First-principles data

C15H13Cl2N3O5Pt (#2)
functional: r²SCAN+rVV10
N 2p electron count per atom (filled states): 3.3
centroid of the occupied N 2p PDOS (E_VBM = 0): -6.55 eV
H 1s electron count per atom (filled states): 0.6
centroid of the occupied H 1s PDOS (E_VBM = 0): -6.90 eV
Pt 5d electron count per atom (filled states): 8.4
centroid of the occupied Pt 5d PDOS (E_VBM = 0): -2.96 eV

Mn4Sr7O13 (#14)
functional: r²SCAN+U and HSE06
frequency of the highest polar LO mode: 770 cm-1

HfMg4Sc5 (#123)
functional: r²SCAN
remark: metallic, and in good metals electrons carry most of the heat
B/G ratio: 1.80
speed of longitudinal sound waves: 5.18 km/s
transverse sound velocity: 2.92 km/s
Debye sound velocity vD: 3.25 km/s
Debye characteristic temperature: 338 K
κ_min: 0.75 W/mK

Zn3AgBa3 (#12)
functional: r²SCAN
shear modulus G: 4.6 GPa
E: 13.0 GPa
Poisson's ratio ν: 0.41
D_calc: 5.21 g/cm3
B: 22.6 GPa
AU: 6.3

Bi2Sr2O5 (#11)
functional: r²SCAN
dNN(Bi–O): 2.04 Å
dNN(Sr–O): 2.51 Å

LaLuAl2O6 (P-3m1), at 20 GPa
functional: HSE06
V/N: 11 Å³/atom

In4IrRhY2 (#38)
functional: r²SCAN
elastic stiffness constant C11: 115 GPa
elastic stiffness constant C12: 99.0 GPa
elastic stiffness constant C13: 79.1 GPa
elastic stiffness constant C22: 139 GPa
elastic stiffness constant C23: 79.9 GPa
elastic stiffness constant C33: 135 GPa

monoclinic HfO2 (P21/c), Ti on Hf's site next to interstitial O
functional: HSE06
spin magnetic moment in the +2 charge state: 0 μB
spin magnetic moment in the +1 charge state: 1 μB
spin magnetic moment in the 0 charge state: 0 μB
spin magnetic moment in the -2 charge state: 0 μB
spin magnetic moment in the -3 charge state: 1 μB
spin magnetic moment in the -4 charge state: 2 μB

Mg2CoN2 (C2/m)
functional: r²SCAN
average spin moment per Co atom including induced moments: 2.23 μB

Co17La2 (#166)
functional: PET-OMat-S (machine-learned potential)
minimum optical phonon frequency ω_min at the Γ point (imaginary modes negative): 78.91 cm-1

hexagonal SnMn3 (#194), at a temperature of 300 K
functional: r²SCAN
remark: metallic, and in good metals electrons carry most of the heat; the lattice part leaves out scattering by electrons, so may be too high
κL along a: 4.9 W/mK
κL,b: 4.9 W/mK
lattice thermal conductivity κl in the c direction: 6.7 W/mK

MnLi2I5 (#8), V(I)[0] (site 1 of 4), 32-atom host supercell
functional: r²SCAN+rVV10
total spin magnetic moment of the cell: 17 μB
largest local spin magnetic moment μ_spin: 4.368 μB